First-principles data

AgAl3Ga2 in C2/m, monoclinic / r²SCAN / unit cell volume (Z = 4): 394.9 Å³
PbCd4Se5 in Imm2 / GAM / conventional cell volume (20 atoms): 671.9 Å³